Calculated properties

When Nb2Zr4B3C [C2] is calculated with r2SCAN, the unit cell volume (20 atoms) is 314.7 Å³.

We ran WC on InSb-I and found that its cell volume V is 281.6 Å³ and its number of formula units Z is 4.

We ran SevenNet-l3i5 (machine-learned potential) on Cs4TeSeS4 [Cm] and found that its unit cell volume is 787.3 Å³ and its number of atoms in the cell is 20.

When Li2TaNbO6 [Amm2] is calculated with PBEsol, the volume of the conventional unit cell is 278.5 Å³ and the number of formula units Z is 2.

When NbCuO3 [C2/m] is calculated with r2SCAN, the unit-cell volume is 549.3 Å³, the number of atoms in the cell is 40 and the volume per atom is 13.73 Å³.

We ran LDA on hexagonal MoTe2 and found that its unit cell volume (Z = 2) is 144.4 Å³ and its volume per atom is 24.07 Å³.

We ran r2SCAN on Be12NaS12Cl [R3] and found that its unit-cell volume (hexagonal axes, 78 atoms) is 1189 Å³.

When SnRh3 [Pmmn] is calculated with PBE, the unit-cell volume (8 atoms) is 124.1 Å³.

When K2Si2O5 [Cc] is calculated with PET-OMATPES (a learned potential that was trained on r2SCAN), at its own relaxed structure and not DFT's, the conventional cell volume is 1648 Å³ and the number of formula units Z is 12.

When Ni2Ir3La [P6/mmm] is calculated with MACE-MPA-0 (machine-learned potential), the unit cell volume (6 atoms) is 100.1 Å³.

We ran HSE06 on Zn4Pd [Immm] (remark: doubtful: it relaxed to a cell whose proportions differ from the given one's by over 8%) and found that its volume of the unit cell (10 atoms) is 146.8 Å³ and its volume per atom is 14.68 Å³.

When ZrNbAl6 [Amm2] is calculated with PBEsol, the cell volume is 778.9 Å³ and the number of atoms in the cell is 48.